Calculated properties

We ran r²SCAN on cubic Y-Au-Ag-In compound YAuAgIn in No. 216 and found that its formation energy from the elements is -0.61 eV atom⁻¹.